{"formula": "Ca7Pt2Au2", "sg": "Imm2", "xc": "r2SCAN", "interband ε2 (0.5 eV)": 49, "interband ε2 (0.75 eV)": 35, "interband ε2 (1 eV)": 30, "interband ε2 (1.25 eV)": 27, "interband ε2 (1.5 eV)": 25, "interband ε2 (2 eV)": 10}
{"formula": "berndtite (SnS2)", "sg": "P-3m1", "case": "Sn self-interstitial", "xc": "HSE06", "remark": "further charges may be stable", "transition level above valence band (+4/+2) [eV]": 1.05, "transition level below conduction band (+4/+2) [eV]": 1.27, "transition level above valence band (+2/0) [eV]": 2.00, "transition level below conduction band (+2/0) [eV]": 0.32}